DFT results

1. CsCrTe2 (R-3m): PBE net magnetic moment μ 0.00 μB/atom
2. AcTeBr (P2_1/c): r2SCAN net magnetic moment μ 0.00 μB/atom
3. Ti2TcHg (P4/mmm): r2SCAN net magnetic moment μ 0.00 μB/atom
4. Pb3Po2Se (P-3m1): r²SCAN+rVV10 net magnetic moment μ 0.00 μB/atom
5. CoMoTeO6 (P2_12_12): r²SCAN+U+rVV10 net magnetic moment μ 0.00 μB/atom
6. β-strontium bromide (Fm-3m): r²SCAN+rVV10 net magnetic moment μ 0.00 μB/atom
7. Li4TaO4F (C2/m): r2SCAN net magnetic moment μ 0.00 μB/atom
8. ThMn2AlSi2 (Cmmm): r2SCAN net magnetic moment μ 0.00 μB/atom
9. antimony telluroiodide (C2/m): PBE net magnetic moment μ 0.00 μB/atom
10. RbAsO2 (Pbcm): r²SCAN+rVV10 net magnetic moment μ 0.00 μB/atom
11. HfTaTc (Cmcm): r2SCAN net magnetic moment μ 0.00 μB/atom
12. hexagonal thulium hydroxide: optB86b-vdW (remark: 4f moments left out) net magnetic moment μ 0.00 μB/atom